{"compound": "sodium lithium zirconium oxide (Na2Li2ZrO4)", "space_group": "C2/m, no. 12", "method": "HSE", "calculated least direct gap [eV]": 5.05, "calculated band gap with spin-orbit coupling [eV]": 5.05}